Calculated properties

Task: estimate the PBEsol result for W3NbC4 (space group P-6m2).
Answer: C$_{33}$ 916.1 GPa, C$_{44}$ 240.5 GPa, Voigt-Reuss-Hill Poisson ratio ν$_{VRH}$ 0.240, aggregate compressional wave velocity V$_{P}$ 7.088 km s⁻¹, transverse wave speed c$_{T}$ in a polycrystalline solid 4.144 km s⁻¹ and elastic Debye temperature θ$_{D}$ 624.4 K

Task: estimate the HSE06+D3 result for NaBrO₃ (space group P2₁3, cubic).
Answer: C$_{33}$ 65.7 GPa, C$_{44}$ 18.2 GPa and C$_{66}$ 18.2 GPa
In experiments on it, the C44 is 15.05 GPa (single crystal).

Q: What does PBEsol give for powellite (CaMoO$_{4}$)?
A: The C$_{33}$ is 126 GPa, the C$_{44}$ is 33.1 GPa and the C$_{66}$ is 40.5 GPa.
In the lab, CaMoO4 (I41/a) shows a C33 of 126.5 GPa (tetragonal, single crystal, 298 K), a C44 of 36.9 GPa (single crystal, 293 K) and a C66 of 45 GPa (tetragonal 4/m, single crystal).

Q: What does r2SCAN give for SrBe$_{2}$N$_{2}$ (space group No. 140)?
A: The C$_{33}$ is 136.3 GPa, the C$_{44}$ is 49.45 GPa, the Voigt-Reuss-Hill Poisson ratio ν$_{VRH}$ is 0.225, the aggregate compressional wave velocity V$_{P}$ is 7.573 km s⁻¹, the transverse wave speed c$_{T}$ in a polycrystalline solid is 4.513 km s⁻¹ and the elastic Debye temperature θ$_{D}$ is 651.8 K.

Q: What does HSE06+D3 give for alpha-Ti$_{3}$SiC$_{2}$?
A: The C$_{33}$ is 437 GPa, the C$_{44}$ is 199 GPa and the C$_{66}$ is 170 GPa.

Q: What does MS2 give for CsCl-type CsBr?
A: The C$_{33}$ is 30.0 GPa, the C$_{44}$ is 7.4 GPa and the C$_{66}$ is 7.4 GPa.
Measurements on CsBr (Pm-3m) find a C44 of 7.6 GPa (single crystal, 298 K, adiabatic).

Q: What does r2SCAN give for HgMoIr$_{2}$ (space group No. 123)?
A: The C$_{33}$ is 305.2 GPa, the C$_{44}$ is 70.60 GPa, the Voigt-Reuss-Hill Poisson ratio ν$_{VRH}$ is 0.324, the aggregate compressional wave velocity V$_{P}$ is 4.411 km s⁻¹, the transverse wave speed c$_{T}$ in a polycrystalline solid is 2.251 km s⁻¹ and the elastic Debye temperature θ$_{D}$ is 298.4 K.

Task: estimate the PBEsol result for Sr2AlNbO6 (space group I4/m).
Answer: C$_{33}$ 309.9 GPa, C$_{44}$ 75.84 GPa, Voigt-Reuss-Hill Poisson ratio ν$_{VRH}$ 0.281, aggregate compressional wave velocity V$_{P}$ 7.351 km s⁻¹, transverse wave speed c$_{T}$ in a polycrystalline solid 4.053 km s⁻¹ and elastic Debye temperature θ$_{D}$ 592.4 K

Task: estimate the r2SCAN+D4 result for Re$_{2}$C (space group No. 194).
Answer: C$_{33}$ 1008 GPa, C$_{44}$ 270 GPa and C$_{66}$ 270 GPa

Task: estimate the PBEsol result for CoNi2Sn3 (space group P-3m1) (on the lattice of CoNi2Al3).
Answer: C$_{33}$ 629.8 GPa, C$_{44}$ 89.45 GPa, Voigt-Reuss-Hill Poisson ratio ν$_{VRH}$ 0.395, aggregate compressional wave velocity V$_{P}$ 6.767 km s⁻¹, transverse wave speed c$_{T}$ in a polycrystalline solid 2.815 km s⁻¹ and elastic Debye temperature θ$_{D}$ 419.0 K

Q: What does SCAN give for ZrGeO4 (space group I41/a)?
A: The C$_{33}$ is 324 GPa, the C$_{44}$ is 79.8 GPa and the C$_{66}$ is 106 GPa.

Task: estimate the HSE06 result for Cu$_{4}$SnSb (space group No. 99).
Answer: C$_{33}$ 169.5 GPa, C$_{44}$ 28.10 GPa, Voigt-Reuss-Hill Poisson ratio ν$_{VRH}$ 0.329, aggregate compressional wave velocity V$_{P}$ 4.046 km s⁻¹, transverse wave speed c$_{T}$ in a polycrystalline solid 2.040 km s⁻¹ and elastic Debye temperature θ$_{D}$ 268.9 K

Task: estimate the PBEsol result for Pd$_{5}$Li$_{2}$Sb (space group No. 139).
Answer: C$_{33}$ 139.1 GPa, C$_{44}$ 68.37 GPa, Voigt-Reuss-Hill Poisson ratio ν$_{VRH}$ 0.356, aggregate compressional wave velocity V$_{P}$ 4.156 km s⁻¹, transverse wave speed c$_{T}$ in a polycrystalline solid 1.962 km s⁻¹ and elastic Debye temperature θ$_{D}$ 271.2 K

Q: What does rVV10 give for c-BP?
A: The C$_{33}$ is 337 GPa, the C$_{44}$ is 184 GPa and the C$_{66}$ is 184 GPa.
Experimentally, it has a C44 of 160 GPa (zincblende, 298 K, Brillouin scattering).

Q: What does PBEsol give for Cs$_{3}$Rb$_{2}$AuSb$_{2}$ (space group No. 166)?
A: The C$_{33}$ is 38.21 GPa, the C$_{44}$ is 4.14 GPa, the ω$_{max}$(Γ) of the simulation cell is 165.5 cm⁻¹, the Voigt-Reuss-Hill Poisson ratio ν$_{VRH}$ is 0.301, the aggregate compressional wave velocity V$_{P}$ is 2.222 km s⁻¹ and the transverse wave speed c$_{T}$ in a polycrystalline solid is 1.185 km s⁻¹.

Q: What does r2SCAN give for ordered LiNbSe$_{0.5}$Te$_{1.5}$ (space group No. 156) (under an applied pressure of 4 GPa)?
A: The C$_{33}$ is 111.0 GPa, the C$_{44}$ is 48.73 GPa, the Voigt-Reuss-Hill Poisson ratio ν$_{VRH}$ is 0.241, the aggregate compressional wave velocity V$_{P}$ is 4.537 km s⁻¹, the transverse wave speed c$_{T}$ in a polycrystalline solid is 2.652 km s⁻¹ and the elastic Debye temperature θ$_{D}$ is 320.2 K.